Calculated properties

Formula; Symmetry; Method; Result
cesium aluminum hydride (Cs₂AlH₅); No. 123; vdW-DF3-opt1; "volume of the unit cell 151.0 Å³; number of formula units Z 1"
YbLa2O4I; P4/mmm; PET-OMat-S (machine-learned potential); cell volume (8 atoms) 157.8 Å³
lanthanum rhodium nickel boride (LaRh₂NiB); No. 123; PBEsol; unit-cell volume (5 atoms) 72.40 Å³
Ba-Cu compound BaCu; No. 194; r2SCAN; "unit-cell volume 286.9 Å³; number of atoms in the cell 8"